At the DFT-r2SCAN level, TiVGe2Si2 in C2 shows a near-Fermi-level density of states (DOS, window half-width ≈ 0.2 eV) of 0.349 states/eV per atom, a direction-averaged ω_p of 3.778 eV and a (ρλ)_avg over directions of 19.55 10⁻¹⁶ Ω m².